Calculated properties

Q: What does r2SCAN give for Ge2PSc6Te3 in C2/m?
A: The width of hyperbolic range is 0.00 eV and the mean interband ε2 from 800 to 2500 nm is 7.1.

Q: What does r2SCAN+rVV10 with HSE06 band edges give for corundum-type Al2O3(11−20) covered by CoAl(110)?
A: The electron barrier is 3.41 eV.

Task: estimate the r2SCAN result for Zr4PdAg in P4/mmm.
Answer: energy of formation -0.31 eV per atom

Q: What does optB86b-vdW give for Pt3Pd in Pm-3m (on the lattice of Pt3Ag) (remark: without LO-TO splitting)?
A: The top optical phonon is 191 cm⁻¹.

Q: What does r2SCAN give for Nd3FeGaS7 in P63 (at 300 K)?
A: The frequency below which heat is carried in 100 nm grains (50%) is 40 cm-1 and the frequency below which heat is carried in 100 nm grains (90%) is 138 cm-1.

Task: estimate the r2SCAN result for a (11-21) slab of Gd-Mg-Au compound GdMgAu in P-62m (different surface termination).
Answer: surface energy 1.10 J/m²

Q: What does r2SCAN+rVV10 give for yttrium bismuth selenide (Y4Bi3Se) in Cmmm (remark: metallic, and in good metals electrons carry most of the heat)?
A: The bulk over shear modulus is 1.61, the longitudinal sound speed is 3.97 km/s, the transverse sound speed is 2.31 km/s, the mean sound speed is 2.56 km/s, the Debye temperature is 248 K and the minimum lattice thermal conductivity is 0.50 W/(m K).

Q: What does r2SCAN give for the V-Cd compound VCd3 in Pm-3m (-1.5% strain along [110], no Poisson relaxation) (remark: not the ground state)?
A: The density of states within about 0.2 eV of the Fermi level is 0.636 states/eV per atom, the mean Fermi velocity is 4.879 10⁵ m/s, the spin polarisation near the Fermi level is 22.78 %, the largest spin moment on one atom is 2.686 μB, the energy relative to the unstrained cell is 1.534 meV/atom and the uniaxial stress, positive in tension is -1.842 GPa.

Task: estimate the r2SCAN result for potassium cobalt uranium nitride (KCoUN3) in P21/m.
Answer: hole mass (along b) 1.8 m_e, hole mass (at 6° from [101]) 3.4 m_e and hole mass (at 9° from [10−1]) 15 m_e

Task: estimate the r2SCAN result for tungsten molybdenum oxide (W11MoO36) in Pmmm (remark: has imaginary modes).
Answer: most imaginary phonon frequency -403 cm-1 and highest phonon frequency 1043 cm-1

Q: What does r2SCAN give for 2-manganese tetraphosphide in P-1?
A: The elastic constant (C44) is 112 GPa, the elastic constant (C55) is 157 GPa, the elastic constant (C66) is 127 GPa, the elastic constant (C14) is -13.7 GPa, the elastic constant (C15) is -23.8 GPa and the elastic constant (C16) is -12.4 GPa.

Q: What does r2SCAN give for BiMgO2F in P21/m?
A: The energy of formation is -2.35 eV per atom.

Q: What does TASK give for a (001) slab of yttrium scandium indium nitride (YScInN3) in P4/nmm (13.9 Å thick)?
A: The surface ionization energy is 2.63 eV.

Task: estimate the r2SCAN result for As2Cs3F9 in P-3m1.
Answer: mean electron mass 1.20 electron masses

Q: What does HISS give for a (100) slab of Sr-Mg-In compound SrMgIn3 in I-4m2 (9.3 Å thick)?
A: The theoretical band gap is 0.00 eV.

Task: estimate the HSE06+SOC result for holes in ZrOsSi in Pnma.
Answer: Seebeck coefficient at 900 K (doping 1e+18 per cm³) -16 μV/K, Seebeck coefficient at 900 K (doping 1e+19 per cm³) -10 μV/K, Seebeck coefficient at 900 K (doping 1e+20 per cm³) 40 μV/K and Seebeck coefficient at 900 K (doping 1e+21 per cm³) 124 μV/K

Q: What does r2SCAN give for GeO6PdTe in P312?
A: The bulk modulus is 152 GPa.

Task: estimate the r2SCAN+SOC result for a (110) slab of yttrium copper telluride (Y5CuTe4) in I4/m (13.4 Å thick) (remark: doubtful: the average over energy may be far from the value at the Fermi level itself, and can even change the other way).
Answer: density of states within about 0.2 eV of the Fermi level 0.425 states/eV per atom

Q: What does rVV10 give for GaI2InSe2 in Cm?
A: The lowest optical phonon at the zone centre (negative if imaginary) is 29.92 cm⁻¹.

Task: estimate the r2SCAN result for GeSi7Ti8 in P-1.
Answer: mean phonon frequency (Ti) 247 cm-1, mean phonon frequency (Ge) 204 cm-1 and mean phonon frequency (Si) 341 cm-1

Task: estimate the r2SCAN result for Ba2SrGa in P4/mmm.
Answer: field gradient Vzz (Ba) 2.93 ×10²¹ V/m², field gradient's asymmetry (Ba) 0.00, quadrupole coupling size (Ba) 16.7 MHz, highest NQR line (Ba) 8.35 MHz, field gradient Vzz (Sr) 1.71 ×10²¹ V/m² and field gradient's asymmetry (Sr) 0.00

Q: What does r2SCAN give for a (21-30) slab of Sm-Pd-Pb compound SmPd2Pb in P63/mmc?
A: The work function is 3.79 eV.

Task: estimate the r2SCAN result for the Nb-W-Ni compound NbWNi14 in P4/mmm.
Answer: energy above hull 37 meV/atom, cohesive energy 5.02 eV/atom, density 10.21 g/cm³, formation energy with spin-orbit coupling -0.052 eV/atom and states at Fermi level with spin-orbit coupling 0.94 per eV per atom

Q: What does r2SCAN+rVV10 give for Ag2Br2SeZn in Cmc21?
A: The energy of formation is -0.50 eV per atom.